First-principles data

KNdS₂ [R3̄m] / r2SCAN+rVV10 / hole mass (in the ab plane) 0.68 m_e / hole mass (along c) 3.2 m_e
CGeSi [Imm2], uniaxial [100] strain of -3% / r2SCAN+rVV10 / density of states within about 0.2 eV of the Fermi level 0.151 states/eV per atom / energy relative to the unstrained cell 8.906 meV/atom / uniaxial stress, positive in tension -4.938 GPa
CsPo₂Tl [I4/mcm] / r2SCAN+rVV10 / energy above hull 48 meV/atom / cohesive energy 2.57 eV/atom / density 7.55 g/cm³ / formation energy with spin-orbit coupling -0.546 eV/atom
ordered GaSb₀.₇₅As₀.₂₅ [P4̄3m] / r2SCAN+rVV10 and r2SCAN / mean electronic permittivity 14.98 [expt.: GaSb0.75As0.25 (alloy): electronic permittivity = 12.1 (film, 77 K, spectral thermal emittance)]